First-principles data

La2PtAl3 (R-3m) by DFT-PBEsol → ρ(300 K) 32.1 μΩ·cm
ordered MoGe₀.₅Si₁.₅ (P4/nmm, tetragonal) by DFT-PBEsol → ρ(300 K) 17.9 μΩ·cm
ZrTaIr2 (Pm) by DFT-r2SCAN → ρ(300 K) 25.5 μΩ·cm
YCo₂Si₂ (yttrium cobalt silicide) (I4/mmm, tetragonal) by DFT-PBEsol → ρ(300 K) 13.8 μΩ·cm
LaPdSb₂ (lanthanum palladium antimonide) (P4/nmm, tetragonal) by DFT-r2SCAN → ρ(300 K) 96.0 μΩ·cm
Sr-Ag-Zn compound Sr₂AgZn (P4/mmm, tetragonal) by DFT-r2SCAN → ρ(300 K) 25.1 μΩ·cm
LaRh₂GaGe (lanthanum rhodium gallium germanide) (I4mm, tetragonal) by DFT-r2SCAN → ρ(300 K) 25.9 μΩ·cm
Au2Bi (Fd-3m) by DFT-r2SCAN → ρ(300 K) 65.0 μΩ·cm